| crystal | space group | method | result |
|---|---|---|---|
| CoTiTe2 | Cmce | r2SCAN+rVV10 | energy above hull 72 meV/atom; cohesive energy 4.28 eV/atom; states at Fermi level 0.21 per eV per atom; unenhanced Sommerfeld coefficient 1.96 mJ/(mol K²); density 6.63 g/cm³; formation energy with spin-orbit coupling -0.545 eV/atom |
| MgNiRh$_{2}$B | P4/mmm | r2SCAN meta-GGA | energy above hull 77 meV/atom; cohesive energy 5.09 eV/atom; states at Fermi level 0.41 per eV per atom; unenhanced Sommerfeld coefficient 4.90 mJ/(mol K²); density 7.82 g/cm³ |
| PaSe$_{5}$ | Cmcm | r2SCAN+rVV10 | energy above hull 115 meV/atom; cohesive energy 4.18 eV/atom; states at Fermi level 0.10 per eV per atom; unenhanced Sommerfeld coefficient 1.50 mJ/(mol K²); density 5.74 g/cm³; formation energy with spin-orbit coupling -0.801 eV/atom |
| Zr$_{3}$S$_{4}$ | P-1 | r2SCAN meta-GGA | energy above hull 35 meV/atom; cohesive energy 5.96 eV/atom; states at Fermi level 0.34 per eV per atom; unenhanced Sommerfeld coefficient 5.53 mJ/(mol K²); density 4.79 g/cm³ |